DFT results

Calculations on tetragonal hafnium niobium cobalt silicide HfNbCoSi2 (No. 119) with r2SCAN yield a lowest optical phonon at the zone centre (negative if imaginary) of -149.0 cm⁻¹.